Calculated properties

Q: What does DFT (r2SCAN) give for Cu$_{2}$MgGeTe$_{4}$ (I$\bar{4}$2m)?
A: The conventional cell volume is 455.1 Å³ and the number of formula units Z is 2.

Task: estimate the DFT (r2SCAN) result for PaGe2 (Cmmm).
Answer: conventional cell volume 254.4 Å³ and number of atoms in the cell 12

Task: estimate the DFT (PBE) result for alpha-Sn (Fd-3m).
Answer: conventional cell volume 293.3 Å³ and number of atoms in the cell 8

Q: What does PBE+U give for Cs1 In1 O4 V1 (Imm2)?
A: The conventional cell volume is 610.1 Å³ and the number of atoms in the cell is 28.

Q: What does rev-vdW-DF2 give for Si$_{2}$Se$_{3}$Cl$_{2}$ (Amm2)?
A: The conventional cell volume (Z = 2) is 366.1 Å³ and the volume per atom is 26.15 Å³.

Task: estimate the r2SCAN+U result for Bi$_{2}$FeCrO$_{6}$ (P2$_{1}$).
Answer: conventional cell volume 241.6 Å³ and number of atoms in the cell 20

Q: What does HSE06+D3(BJ) give for O (Cmme) (remark: doubtful: it relaxed to a cell whose proportions differ from the given one's by over 8%)?
A: The conventional cell volume is 100.3 Å³, the number of atoms in the cell is 8 and the volume per atom is 12.54 Å³.

Q: What does PBE+D3(BJ) give for NbSe$_{2}$ (P6$_{3}$/mmc)?
A: The conventional cell volume is 127.0 Å³ and the number of atoms in the cell is 6.

Task: estimate the AM05 result for NdScO$_{3}$ (Pnma).
Answer: conventional cell volume (20 atoms) 255.8 Å³

Task: estimate the r2SCAN+rVV10 result for Cu2PdSiTe4 (I-42m).
Answer: conventional cell volume 411.8 Å³, number of atoms in the cell 16 and volume per atom 25.74 Å³

Q: What does vdW-DF3-opt2 give for AlBNP (P3m1)?
A: The conventional cell volume (Z = 1) is 46.23 Å³.

Q: What does DFT (LDA) give for Ga$_{2}$S$_{2}$Se (R$\bar{3}$m)?
A: The conventional cell volume (hexagonal axes, Z = 3) is 282.9 Å³.